MgBe5N4 (P2/m); DFT-HSE06; magnetic moment: 0.00 μB per formula unit
TlAgS (P4/nmm); r2SCAN+rVV10; total spin moment: 0.00 μB/formula unit
FeO(OH) (ferric oxyhydroxide) (Pm); r2SCAN+rVV10; magnetic moment: 0.00 μB per formula unit
Pr2Fe3CoGe4 (P-4m2); DFT-r2SCAN (remark: 4f moments left out; the magnetic order is undecided); total magnetic moment per formula unit: 0.00 μB
Sc2CrFeO6 (R3); RPBE (remark: another spin order may be lower); magnetic moment: 2.0 μB per formula unit
Hg3In4S (R-3m); r2SCAN+rVV10; net magnetic moment per formula unit: 0.00 μB
Cr3CAs (Cmcm); DFT-PBEsol; total magnetic moment: 0.00 μB per formula unit
LiMnO4·3H2O (P6_3mc); r2SCAN+rVV10; magnetic moment: 0.00 μB/formula unit
LaCeCoNiN (Imma); DFT-r2SCAN (remark: another spin order may be lower); magnetic moment: 1.71 μB per formula unit
CuFe2Si (Fm-3m); BEEF-vdW (remark: another spin order may be lower); total spin moment per formula unit: 2.55 μB
PtCoAl (I4mm); DFT-PBEsol (remark: another spin order may be lower); magnetic moment per formula unit: 0.80 μB
K3CeSb2O6 (P-3m1); r2SCAN+U; net magnetic moment: 1.00 μB per formula unit